## Ga$_{2}$Co$_{2}$YB (space group #123)
r²SCAN results
average net Bader charge per Y atom: 1.68 e
average net Bader charge per Co atom: -0.26 e
average net Bader charge per Ga atom: -0.29 e
average net Bader charge per B atom: -0.59 e

## BiAuRb$_{2}$ (space group #63)
DD-r2SCANH+SOC results
calculated minimum vertical band gap: 1.742 eV